Calculated properties

Formula, Space group, Method, Remark, Total magnetization per formula unit [μ_B]
NbCo2Te3, P21/m, rVV10, other calculations of this phase find no net moment, 2.05
Ac4Al3O12V, "Im-3m, No. 229", r²SCAN+U, -, 2.0
CrF6Sr, "R-3m, No. 166", PBEsol+SOC, another spin order may be lower, 2.00
LuBr3, P63/mmc, r²SCAN+rVV10, -, 0.00
Mg7PSr2, "P-3, No. 147", r2SCAN meta-GGA, -, 0.00
Mg2Na3NpS6, "C2/m, No. 12", r2SCAN meta-GGA, -, 0.00
AlInO3, "Pnma, No. 62", HSE06 hybrid DFT, -, 0.00
AlFe2NiPt2, "P2/m, No. 10", r2SCAN meta-GGA, -, 6.98
BaSb2Sn3, "P-3m1, No. 164", r²SCAN+rVV10, -, 0.00
antifluorite dirhodium phosphide, -, r2SCAN meta-GGA, -, 0.00
CrCs2H6Mg, "P-3m1, No. 164", LDA+SOC, other calculations of this phase find no net moment, 2.0
FeInRh2, "Fm-3m, No. 225", rMS-RPBEl, -, 4.33